Simulation summary

At the r2SCAN level, Rh2Se3O9 (P6_3/m, No. 176) shows a cV(298 K) of 0.442 J/g·K.

According to r2SCAN+rVV10, Fd-3m Ge(100) on F-43m AlSb(100) has a work of separation (WoS) of 1.39 J/m², a d_min (film–substrate) of 2.43 Å and an interface dipole potential of 0.0915 eV.

According to PBEsol, V12Ir3Rh (Fm-3) has a calculated energy band gap of 0.00 eV.

According to r2SCAN+rVV10, C14H12BrNO (P2_1, No. 4) has a N 2p PDOS per atom integrated over occupied states of 3.5, a centre of gravity of the occupied N 2p states with respect to the top of the valence band of -6.17 eV, a Br 4p PDOS per atom integrated over occupied states of 5.0 and a centre of gravity of the occupied Br 4p states with respect to the top of the valence band of -2.79 eV.

According to r2SCAN+rVV10, C18H34N4O6 (P-1, No. 2) has an energy spacing of the two uppermost valence bands of 0.00 eV.

At the r2SCAN level, the Hf-Zr-Pt compound HfZrPt (Fmmm, No. 69) shows a Hf 5d PDOS per atom integrated over occupied states of 3.0, a mean energy of the filled hafnium 5d states measured from the Fermi level of -1.95 eV, a Zr 4d PDOS per atom integrated over occupied states of 3.1, a mean energy of the filled zirconium 4d states measured from the Fermi level of -1.61 eV, a Pt 5d PDOS per atom integrated over occupied states of 8.8 and a mean energy of the filled platinum 5d states measured from the Fermi level of -4.29 eV.

At the r2SCAN level, the La-Pt-Sn compound La4PtSn3 (Pmm2, No. 25) shows a net spin magnetic moment including spin–orbit interaction of 0.50 μB per formula unit.

According to r2SCAN+rVV10, the calcium silver bismuth selenide Ca2AgBiSe4 (P2/m, No. 10) has a mean atomic volume of 25.4 Å3/atom.

At the r2SCAN level, the lanthanum rhodium germanide La3Rh2Ge4 (C2/m, No. 12) shows an ε2 at 3 eV excluding the intraband (Drude) term of 12 and an ε2 at 5 eV excluding the intraband (Drude) term of 9.3.

At the r2SCAN level, the lanthanum beryllium indium sulfide La3BeInS7 (P6_3, No. 173) (absolute temperature 300 K) shows a frequency at 50% cumulative lattice thermal conductivity of 34 cm^-1 and a frequency at 90% cumulative lattice thermal conductivity of 100 cm^-1.

At the r2SCAN level, the Ti-V-Ga compound Ti2VGa3 (Immm, No. 71) shows a magnetic transition temperature (MFA) of 364 K, a Weiss temperature θW of -237 K, a magnon energy bandwidth of 316 meV and a maximum magnon velocity v_max of 140 km s⁻¹.

At the HSE06 level, the gallium tin sulfide GaSnS3 (P2_1, No. 4) shows a calculated electronic band gap Eg with SOC included of 0.00 eV.

According to r2SCAN+U, the nickel cobalt oxide Ni2Co3O8 (P-1, No. 2) has a root-mean-square displacement of oxygen atoms along a at 298 K of 0.066 Å, a root mean square displacement (RMSD) of O along the crystallographic b axis at 298 K of 0.068 Å and a root-mean-square displacement of oxygen along the c axis at 298 K of 0.069 Å.

At the PBEsol level, cubic SnCa2 (Fm-3m, No. 225) (remark: without LO-TO splitting) shows a top zone-centre optical mode of 174 cm^-1.

According to r2SCAN+rVV10 with HSE06 band edges, Sn on Bi's site in Bi(HSeO3)(SeO3) (Cc) (in the growth that favours it most) has a defect formation energy with EF halfway between the VBM and CBM of 1.57 eV.

According to r2SCAN+rVV10, Bi4Ta3IO16 (P1) has a calculated energy band gap of 2.78 eV.